Calculated properties

r2SCAN+rVV10 run on amorphous ZnO-SnO2 (molar ratio 52:48) (remark: a learned potential made the glass) finished: density = 6.22 g/cm3
r²SCAN run on CdBeS2 in Pna2_1 finished: density = 4.03 g/cm3, energy above the convex hull of competing phases = 31 meV atom⁻¹, crystal binding energy relative to isolated atoms = 3.68 eV atom⁻¹
r²SCAN run on Zr2SiN4 in P-6m2 finished: density = 5.62 g/cm3, energy above the convex hull of competing phases = 209 meV atom⁻¹, crystal binding energy relative to isolated atoms = 6.45 eV atom⁻¹
r2SCAN+rVV10 run on amorphous Ge21Sb39Se40 (remark: a learned potential made the glass) finished: density = 5.341 g/cm3, E = 28.143 GPa, average atomic coordination = 2.917, mean bond length ⟨d⟩ = 2.639 angstrom, energy of formation ΔE_f = -0.067 eV atom⁻¹
r2SCAN+rVV10 run on amorphous In13S66Te21 finished: density = 3.814 g/cm3, average atomic coordination = 2.640, mean bond length ⟨d⟩ = 2.462 angstrom
r²SCAN run on Fr3OI in Pm-3m finished: density = 6.20 g/cm3, energy above the convex hull of competing phases = 96 meV atom⁻¹
PBEsol run on RbNa2Bi in Pmmn finished: density = 3.765 g/cm3, nearest-neighbor distance averaged over all atoms = 3.385 angstrom, a-axis lattice constant = 5.462 angstrom, unit-cell parameter b = 7.226 angstrom, unit-cell edge length c = 7.608 angstrom, minimum distance from Bi to any other atom = 3.224 angstrom
r²SCAN run on La2AlWN5 in Imm2 finished: density = 7.14 g/cm3, energy above the convex hull of competing phases = 181 meV atom⁻¹, crystal binding energy relative to isolated atoms = 6.10 eV atom⁻¹
r²SCAN run on K2ZrGe2O7 in C2/c finished: density = 4.07 g/cm3, energy above the convex hull of competing phases = -41 meV atom⁻¹, crystal binding energy relative to isolated atoms = 5.32 eV atom⁻¹
r²SCAN run on MgAl2GeN4 in Pmn2_1 finished: density = 3.89 g/cm3, energy above the convex hull of competing phases = 5 meV atom⁻¹, crystal binding energy relative to isolated atoms = 5.17 eV atom⁻¹
r²SCAN run on MgGa2SiN4 in Pmn21 finished: density = 4.69 g/cm3, energy above the convex hull of competing phases = 6 meV atom⁻¹, crystal binding energy relative to isolated atoms = 4.91 eV atom⁻¹
r²SCAN run on PtGeS in Pca2_1 finished: density = 9.69 g/cm3, energy above the convex hull of competing phases = -213 meV atom⁻¹, crystal binding energy relative to isolated atoms = 4.85 eV atom⁻¹
a learned potential run on amorphous SiAlLaOxNy (Si:Al:La = 39:37:24, O:N = 65:35) finished: density = 3.940 g/cm3, total atomic number density = 75.919 atoms/nm³, cation coordination number (average) = 4.836
r2SCAN+rVV10 run on TaSe3 in P2_1/m finished: density = 7.69 g/cm3, energy above the convex hull of competing phases = 16 meV atom⁻¹, crystal binding energy relative to isolated atoms = 4.82 eV atom⁻¹, D(E_F) = 0.18 per eV per atom
a learned potential run on amorphous Mg0.51Si0.49O1.49 finished: density = 2.619 g/cm3, total atomic number density = 78.553 atoms/nm³, cation coordination number (average) = 4.375
PBEsol run on LaPt2Al2 in P4/nmm finished: density = 10.14 g/cm3, energy above the convex hull of competing phases = 6 meV atom⁻¹, D(E_F) = 0.82 per eV per atom
r2SCAN+rVV10 run on amorphous La0.71Si0.29O1.645 (remark: a learned potential made the glass) finished: density = 5.448 g/cm3, E = 78.961 GPa, avg. CN of cations = 6.154, mean bond length ⟨d⟩ = 2.339 angstrom, energy of formation ΔE_f = -3.567 eV atom⁻¹
r2SCAN+rVV10 run on amorphous Sn0.65Zn0.19In0.16O1.73 (remark: a learned potential made the glass) finished: density = 6.458 g/cm3, E = 113.068 GPa, avg. CN of cations = 5.577, mean bond length ⟨d⟩ = 2.073 angstrom, energy of formation ΔE_f = -1.730 eV atom⁻¹
r²SCAN run on Mn6TeO12 in R-3 finished: density = 5.50 g/cm3, energy above the convex hull of competing phases = 72 meV atom⁻¹, crystal binding energy relative to isolated atoms = 4.76 eV atom⁻¹
r²SCAN run on amorphous W70Mo30 (remark: a learned potential made the glass) finished: density = 15.977 g/cm3, average atomic coordination = 12.965, mean bond length ⟨d⟩ = 2.885 angstrom, energy of formation ΔE_f = 0.382 eV atom⁻¹
PBEsol run on SmMnGa in P4/nmm finished: density = 7.533 g/cm3, nearest-neighbor distance averaged over all atoms = 2.692 angstrom, a-axis lattice constant = 4.132 angstrom, unit-cell edge length c = 7.101 angstrom, average distance from the Ga site to its 4 nearest neighbors = 2.486 angstrom
a learned potential run on amorphous SiAlTaOxNy (Si:Al:Ta = 62:23:15, O:N = 90:10) finished: density = 3.232 g/cm3, total atomic number density = 69.512 atoms/nm³, cation coordination number (average) = 4.161
r2SCAN+rVV10 run on amorphous Ge32Te68 (remark: a learned potential made the glass) finished: density = 5.46 g/cm3
r²SCAN run on Sc9Ni5Ge8 in Immm finished: density = 5.72 g/cm3
r²SCAN run on L10 NiFe in P4/mmm finished: density = 8.526 g/cm3, nearest-neighbor distance averaged over all atoms = 2.506 angstrom, a-axis lattice constant = 2.511 angstrom, unit-cell edge length c = 3.537 angstrom, minimum distance from Ni to any other atom = 2.506 angstrom; vs experimental value: a = 2.533, c = 3.582 Å (tetrataenite, X-ray diffraction); NiFe (tetrataenite, P4/mmm): density 8.275 g/cm³ (calculated from cell)
r2SCAN+U run on PbCuV2O8 in C2/m finished: density = 5.33 g/cm3, energy above the convex hull of competing phases = 51 meV atom⁻¹
r²SCAN run on Ca5Al2Si3O14 in P1 finished: density = 2.89 g/cm3, energy above the convex hull of competing phases = 66 meV atom⁻¹, crystal binding energy relative to isolated atoms = 6.23 eV atom⁻¹
r²SCAN run on CdInBr3 in Pnma finished: density = 4.99 g/cm3, crystal binding energy relative to isolated atoms = 2.44 eV atom⁻¹
r²SCAN run on WN2 in P6_422 finished: density = 5.65 g/cm3, energy above the convex hull of competing phases = 173 meV atom⁻¹, crystal binding energy relative to isolated atoms = 6.15 eV atom⁻¹; vs experimental value: WN2 (hexagonal): density 7700 kg/m³
r²SCAN run on Co6Zn5In in P2/m finished: density = 8.60 g/cm3, energy above the convex hull of competing phases = 113 meV atom⁻¹, crystal binding energy relative to isolated atoms = 3.12 eV atom⁻¹, D(E_F) = 0.33 per eV per atom
r2SCAN+rVV10 run on amorphous Hf0.82Y0.1La0.08O1.91 (remark: a learned potential made the glass) finished: density = 8.81 g/cm3
r2SCAN+U run on NaNi(SO4)F in C2/c finished: density = 3.60 g/cm3, energy above the convex hull of competing phases = -13 meV atom⁻¹